Computed values

LaAuIn6 (No. 123)
functional: r2SCAN meta-GGA
lightness (L*): 84
colour parameter a*: 0.00
b* value: -2
C*_ab: 2